Computed values

Task: estimate the SevenNet-0 (machine-learned potential) result for V6CoPd in Pm-3.
Answer: unit-cell volume 106.0 Å³ and number of atoms in the cell 8

Task: estimate the HSE06 result for MgCd2ZnTe4 in I-42m, tetragonal.
Answer: unit-cell volume 534.2 Å³ and number of formula units Z 2

Task: estimate the AM05 result for TaNbRu5Pt in Pmm2, orthorhombic.
Answer: unit-cell volume 114.6 Å³ and number of formula units Z 1

Task: estimate the MACE-MPA-0 (machine-learned potential) result for W2RhC in P63/mmc.
Answer: unit-cell volume 101.5 Å³ and number of atoms in the cell 8

Task: estimate the LDA result for TiTa2V3C3 in P3m1.
Answer: unit-cell volume (9 atoms) 105.4 Å³

Q: What does r2SCAN give for HfFeZn4 in F-43m, cubic?
A: The unit-cell volume (Z = 4) is 333.8 Å³ and the volume per atom is 13.91 Å³.

Q: What does HSE06 give for Fr2KCl3 in P-3m1, trigonal?
A: The unit-cell volume (Z = 2) is 492.9 Å³.

Task: estimate the HSE06 result for Ca2RuCoSn4 in Amm2.
Answer: unit-cell volume (Z = 2) 343.9 Å³